Simulation summary

Q: What does HSE06 give for HgZnTe2 (R3m)?
A: The calculated lowest direct bandgap is 0.677 eV.

Q: What does r²SCAN+DMFT at 600 K give for V3HfSr4O12 (No. 229) (double counting: following, bands: r2scan, kelvin: 600)?
A: The magnetic-ion share of the DMFT DOS at the gap edge where that share is smaller (0 if gapless or if a wide band sets the gap) is 0.00 %.

Task: estimate the r2SCAN result for W2La3N6 (No. 139) (remark: elastically unstable).
Answer: stiffness coefficient c11 256 GPa, stiffness coefficient c12 268 GPa, stiffness coefficient c13 101 GPa, stiffness coefficient c33 271 GPa, stiffness coefficient c44 72.6 GPa and stiffness coefficient c66 121 GPa

Q: What does r2SCAN give for In5PAs4 (No. 44) ((100) in-plane biaxial strain of +0.75%)?
A: The a-axis length is 4.272 Å, the length of lattice vector b is 21.62 Å, the unit-cell parameter c is 6.108 Å, the density is 5.327 g cm⁻³, the nearest-neighbor distance averaged over all atoms is 2.618 Å and the shortest P–neighbor distance in the first coordination shell is 2.578 Å.

Task: estimate the mBEEF result for BaScO3 (Pm-3m).
Answer: cell volume per atom 15 Å3/atom

Task: estimate the r2SCAN result for Eu2Sc2Ge2O (I4/mmm).
Answer: (ρλ)_max (worst transport axis) 138 ×10⁻¹⁶ Ω m² and current spin polarization -17 %

Q: What does PBE give for hexaindium heptasulfide (No. 11)?
A: The enthalpy of formation is -0.5 eV/atom.

Task: estimate the r2SCAN result for SnInRh2 (No. 123).
Answer: interband part of Im ε(ω) at a photon energy of 3 eV 9.8 and interband part of Im ε(ω) at a photon energy of 5 eV 10

Task: estimate the r2SCAN result for Ni3PdPt (C2/m).
Answer: nickel 3d occupation number per atom 8.7, occupied Ni 3d band centre relative to E_F -2.19 eV, palladium 4d occupation number per atom 9.3, occupied Pd 4d band centre relative to E_F -3.09 eV, platinum 5d occupation number per atom 9.0 and occupied Pt 5d band centre relative to E_F -3.69 eV

When Al2Te3 (phase not stated) is measured, the band gap is 2.4 eV.
Task: estimate the HSE06 result for Al2Te3 (C2/c).
Answer: calculated electronic band gap 0.0 eV

Experiment gives Cu(IO3)2 (monoclinic) a density of 5.24 g/cm³.
Task: estimate the r²SCAN+rVV10 result for copper iodate (No. 11).
Answer: density 5.43 g cm⁻³, decomposition energy (negative if stable) -52 meV atom⁻¹ and E_coh 3.14 eV/atom

Task: estimate the PBEsol result for TiZr2HfN4 (No. 47).
Answer: lowest zone-centre optic mode frequency (negative when imaginary) 118.2 cm-1